Computed values

| Formula | Symmetry | Theory | Remark | Result |
|---|---|---|---|---|
| Ag3GeP7 | P21/m | r2SCAN | - | unit cell volume 422.4 Å³; number of formula units Z 2 |
| VAsO4 | P21212 | r2SCAN+U | - | cell volume V (Z = 2) 115.1 Å³ |
| Cd4SO3 | P63mc | PBEsol | - | unit cell volume (Z = 2) 289.6 Å³ |
| GeSi2N4 | Cc | GFN1-xTB (tight binding) | - | volume of the unit cell (Z = 4) 304.4 Å³ |
| Ga5BiAl2O12 | R3 | PBEsol | - | cell volume (hexagonal axes, Z = 3) 607.9 Å³ |
| Pt5AgP | P4/mmm | r2SCAN | - | unit-cell volume 109.1 Å³; number of formula units Z 1 |
| KFeAgF6 | C2 | HSE06 | - | cell volume 309.0 Å³; number of atoms in the cell 18; volume per atom 17.17 Å³ |
| MgPb7Se8 | C2/m | r2SCAN | - | unit cell volume 909.4 Å³; number of formula units Z 2; volume per atom 28.42 Å³ |
| La2GeSi3 | Fmmm | r2SCAN | - | unit-cell volume 1071 Å³; number of atoms in the cell 48 |
| Sc8CoZn2 | C2/m | r2SCAN | - | unit cell volume (22 atoms) 455.8 Å³ |
| FeAlSi | Cmce | r2SCAN | - | volume of the unit cell 652.8 Å³; number of atoms in the cell 48 |
| Pt2Co2GeSi3 | Pm | PBE | - | unit cell volume 111.0 Å³; number of atoms in the cell 8 |
| MnIr3 | P4/mmm | HSE06 | not the ground state | unit-cell volume (4 atoms) 56.15 Å³ |
| tricalcium tungstate | P21/c | r2SCAN | - | volume of the conventional unit cell 256.8 Å³; number of atoms in the cell 20 |
| fcc elemental gallium | - | r2SCAN | - | cell volume 71.50 Å³; number of atoms in the cell 4 |
| In3SeS4 | Cm | r2SCAN+rVV10 | - | volume of the unit cell (48 atoms) 1194 Å³ |
| Na2CuCl3 | P-3m1 | PBEsol | - | cell volume V 116.8 Å³; number of atoms in the cell 6 |
| Cs3CuF5 | P4/mbm | PBE | - | unit cell volume 427.9 Å³; number of atoms in the cell 18 |
| perovskite gadolinium manganite | - | r2SCAN+U | - | cell volume V 233.2 Å³; number of atoms in the cell 20 |
| NiB2 | P63/mmc | r2SCAN+SOC | - | unit-cell volume (6 atoms) 47.77 Å³ |
| PtAu3 | P-6m2 | r2SCAN | - | conventional cell volume (Z = 1) 67.74 Å³ |
| Ga3PAs2 | I-4m2 | r2SCAN | - | unit cell volume (12 atoms) 262.6 Å³ |
| trigonal dilithium hexafluorozirconate | - | PBE | - | cell volume V (9 atoms) 104.2 Å³; volume per atom 11.58 Å³ |
| Pd3Ag2Pb | Cmmm | PBEsol | - | conventional cell volume 198.9 Å³; number of formula units Z 2 |